formula; space group; functional; result
orthorhombic Co2Ga; Pnma; DFT (r2SCAN); "44 component of the elastic stiffness tensor in Voigt notation 119 GPa; 55 component of the elastic stiffness tensor in Voigt notation 30.2 GPa; 66 component of the elastic stiffness tensor in Voigt notation 115 GPa"
triclinic C8H7Cl2N3S; P-1; r2SCAN+rVV10; "11 component of the elastic stiffness tensor in Voigt notation 13.9 GPa; 12 component of the elastic stiffness tensor in Voigt notation 7.2 GPa; 13 component of the elastic stiffness tensor in Voigt notation 10.3 GPa; 22 component of the elastic stiffness tensor in Voigt notation 23.8 GPa; 23 component of the elastic stiffness tensor in Voigt notation 10.6 GPa; 33 component of the elastic stiffness tensor in Voigt notation 23.1 GPa"
Sr7Pd4O15; Pc; DFT (r2SCAN); 46 component of the elastic stiffness tensor in Voigt notation 4.8 GPa
monoclinic CaLaFeCrO6; Pc; r2SCAN+U and HSE06; "11 component of the elastic stiffness tensor in Voigt notation 317 GPa; 12 component of the elastic stiffness tensor in Voigt notation 129 GPa; 13 component of the elastic stiffness tensor in Voigt notation 131 GPa; 22 component of the elastic stiffness tensor in Voigt notation 288 GPa; 23 component of the elastic stiffness tensor in Voigt notation 121 GPa; 33 component of the elastic stiffness tensor in Voigt notation 309 GPa"
orthorhombic CrMnPt2; Pmmm; DFT (r2SCAN); "11 component of the elastic stiffness tensor in Voigt notation 342 GPa; 12 component of the elastic stiffness tensor in Voigt notation 141 GPa; 13 component of the elastic stiffness tensor in Voigt notation 69.2 GPa; 22 component of the elastic stiffness tensor in Voigt notation 299 GPa; 23 component of the elastic stiffness tensor in Voigt notation 141 GPa; 33 component of the elastic stiffness tensor in Voigt notation 345 GPa"
Sc3MgCo; P21/m; DFT (r2SCAN); 46 component of the elastic stiffness tensor in Voigt notation 9.0 GPa
orthorhombic Sr2PdAuIn4; Amm2; DFT (r2SCAN); "11 component of the elastic stiffness tensor in Voigt notation 83.1 GPa; 12 component of the elastic stiffness tensor in Voigt notation 52.4 GPa; 13 component of the elastic stiffness tensor in Voigt notation 24.9 GPa; 22 component of the elastic stiffness tensor in Voigt notation 102 GPa; 23 component of the elastic stiffness tensor in Voigt notation 41.5 GPa; 33 component of the elastic stiffness tensor in Voigt notation 66.0 GPa"
orthorhombic Sc6PdAl5; Cmmm; DFT (r2SCAN); "11 component of the elastic stiffness tensor in Voigt notation 169 GPa; 12 component of the elastic stiffness tensor in Voigt notation 9.1 GPa; 13 component of the elastic stiffness tensor in Voigt notation 81.8 GPa; 22 component of the elastic stiffness tensor in Voigt notation 170 GPa; 23 component of the elastic stiffness tensor in Voigt notation 80.6 GPa; 33 component of the elastic stiffness tensor in Voigt notation 92.1 GPa"